DFT results

r2SCAN meta-GGA predicts that LiEuAs2O7 (space group P1) has a total spin moment per formula unit of 6.00 μB. r2SCAN+rVV10 predicts that PbPdNpSe3 (space group P21/m) has a net magnetic moment of 0.00 μB/formula unit. r2SCAN meta-GGA gives Mn3CuAl4 (space group P4/mmm) a total magnetization per formula unit of 0.00 μB. HSEsol predicts that cesium silver bismuth chloride double perovskite (space group Fm-3m) has a magnetic moment of 0.00 μB per formula unit. vdW-DF predicts that CaCu5-type lanthanum pentanickel (remark: doubtful: the smearing may have much effect on the result) has a total spin moment of 1.06 μB/formula unit. r2SCAN meta-GGA gives HfZrN2 (space group P4/mmm) a total magnetic moment per formula unit of 0.00 μB. r2SCAN+rVV10 predicts that Rb3Zr2I7 (space group C2/c) has a total magnetic moment of 0.00 μB/formula unit. r2SCAN meta-GGA gives Mo2Mn6Si2B3 (space group Pmmn) a total spin moment per formula unit of 0.00 μB. DFT (PBEsol) predicts that Li2Cr2CS (space group P4mm) has a total magnetic moment of 0.49 μB/formula unit. r2SCAN meta-GGA predicts that Cu4MoO5 (space group C2/m) has a magnetic moment per formula unit of 0.00 μB. DFT (PBE) gives Li2Fe3B2 (space group Pbam) (remark: another spin order may be lower) a total spin moment of 3.51 μB per formula unit. r2SCAN meta-GGA predicts that RbV2HSe2 (space group P4/mmm) has a net magnetic moment of 0.00 μB/formula unit. r2SCAN meta-GGA predicts that La3Fe2H13 (space group R-3m) has a total magnetic moment of 0.00 μB per formula unit. rev-vdW-DF2 gives CaCu5-type YCo5 a magnetic moment per formula unit of 6.71 μB. r2SCAN+SOC predicts that Ir2Ni (space group P-3m1) (remark: other calculations of this phase find no net moment) has a magnetic moment per formula unit of 0.58 μB. r2SCAN+D4 gives AgGeTe3 (space group R3m) a net magnetic moment of 0.00 μB/formula unit. r2SCAN+rVV10 predicts that NbBr3 (space group Pmmn) has a magnetic moment of 0.00 μB/formula unit. r2SCAN+rVV10 gives NpSbTe (space group P4/nmm) a magnetic moment of 0.00 μB per formula unit. r2SCAN meta-GGA gives Si3AsP2Cl3 (space group P31m) a net moment of 0.00 μB/formula unit. r2SCAN meta-GGA predicts that Zr5Ge3 (space group P6_3/mcm) has a net magnetic moment of 0.00 μB per formula unit. r2SCAN+rVV10 predicts that Zn3SiAs4 (space group Pmna) has a total magnetization per formula unit of 0.00 μB. HSE06 hybrid DFT predicts that Al3SiCN3 (space group Pm) has a total magnetic moment of 0.00 μB/formula unit. DFT (PBE) predicts that Mn23B3C3 (space group R3m) has a total spin moment of 14.09 μB per formula unit. r2SCAN+rVV10 gives Dion–Jacobson layered perovskite CsLaNb2O7 a total magnetization per formula unit of 0.00 μB.